Simulation summary

compound; symmetry; functional; result
Cd5SSe2Te2; No. 160; PET-OMAD-S (machine-learned potential); "cell volume V (hexagonal axes) 707.8 Å³; number of atoms in the cell 30"
Cs26Al2P6Te7; No. 147; SCAN; "conventional cell volume 1932 Å³; number of atoms in the cell 41"
SnSi4C5; No. 156; PET-OMAD-S (machine-learned potential); cell volume (10 atoms) 114.0 Å³
SrP4; P21/c; r2SCAN+D4; "unit cell volume (10 atoms) 251.0 Å³; volume per atom 25.10 Å³"
KInO2; No. 194; DFT (r2SCAN); unit cell volume (8 atoms) 115.7 Å³
Al4As3PO16; No. 82; MACE-MPA-0+D3(BJ) (machine-learned potential); "conventional cell volume 779.9 Å³; number of formula units Z 2"
Hf5ZrGa2O2; Amm2; DFT (r2SCAN); "unit cell volume (20 atoms) 326.8 Å³; volume per atom 16.34 Å³"
Nb4Cu; C2/m; DFT (r2SCAN); unit cell volume (Z = 2) 169.1 Å³